First-principles data

Calculations on Zn₄TeSe₃ [R3m] with r2SCAN+rVV10 yield a largest acousto-optic figure of merit for longitudinal sound of 6.41 10⁻¹⁵ s³/kg, a largest Brillouin figure n⁷p²/ρv of 19.7 10⁻⁹ m² s/kg, a change of the mean refractive index with pressure of -3.39 10⁻³ per GPa and a largest stress-optic coefficient of 23.4 per TPa.
With r²SCAN, we obtain for Cu₂ZrTe₂S [C2/m] a vibrational free energy (50 K) of 28 meV/atom, a vibrational free energy (100 K) of 23 meV/atom, a vibrational free energy (200 K) of 1 meV/atom, a vibrational free energy (298 K) of -32 meV/atom, a vibrational free energy (600 K) of -175 meV/atom and a vibrational free energy (1000 K) of -426 meV/atom.
Calculations on LuCuO2 [P63/mmc] with GGA-PBEsol yield a bulk modulus of 135 GPa.
Calculations on BaNiSi2 [R-3m] with r²SCAN yield a plasma frequency of 4.10 eV, a rms Fermi velocity of 5.66 ×10⁵ m/s, a resistivity times mean free path of 18.2 ×10⁻¹⁶ Ω m², a lowest plasma frequency of 2.81 eV, a highest plasma frequency of 4.61 eV and a resistivity times mean free path along best axis of 15.0 ×10⁻¹⁶ Ω m².
With r2SCAN with HSE06 band edges, we obtain for the point defect Cl_O in tetragonal lead titanium oxide [P4mm] (site 1b at 0.5 0.5 0.84, in the growth that favours it most) (remark: further charges may be stable) a formation energy with Fermi level in mid gap of 1.26 eV.
Calculations on Ca2Fe2Si2C [C2/m] with r²SCAN yield a net moment of 0.00 μB per atom.
Calculations on BaIr₂P₂ [I4/mmm] with r²SCAN yield a plasma frequency of 4.34 eV, a rms Fermi velocity of 5.45 ×10⁵ m/s, a resistivity times mean free path of 15.1 ×10⁻¹⁶ Ω m², a lowest plasma frequency of 4.15 eV, a highest plasma frequency of 4.43 eV and a resistivity times mean free path along best axis of 14.4 ×10⁻¹⁶ Ω m².
With RS-DDH, we obtain for barium zinc oxide [R3̄m] a median energy of the optical transitions of 10.59 eV.
Calculations on ThZn2 [P6/mmm] with r²SCAN yield a states at Fermi level with spin-orbit coupling of 0.93 per eV per atom.
With r²SCAN, we obtain for BiPdS [P213] a states at Fermi level with spin-orbit coupling of 0.38 per eV per atom.
Calculations on Sr₂CrRuO₆ [C2/m] with HSE yield a computed band gap of 2.04 eV.
Calculations on Ba₈AuN₄ [R3̄m] with Eliashberg theory (on r2SCAN's linear response, with PBEsol's spin-orbit correction) yield a Sommerfeld coefficient γ in r2SCAN, with any correction for spin-orbit coupling of 10.03 mJ/(mol K²), a superconducting temperature by anisotropic Eliashberg theory in r2SCAN, with any correction for spin-orbit coupling of 0.0 K, an electron-phonon coupling λ of 0.16, a superconducting temperature by isotropic Eliashberg theory of 0.0 K, a product of λ and the phonons' mean square energy in r2SCAN, with any correction for spin-orbit coupling of 62 meV² and a logarithmic mean energy of the phonons that couple in r2SCAN, with any correction for spin-orbit coupling of 10.5 meV.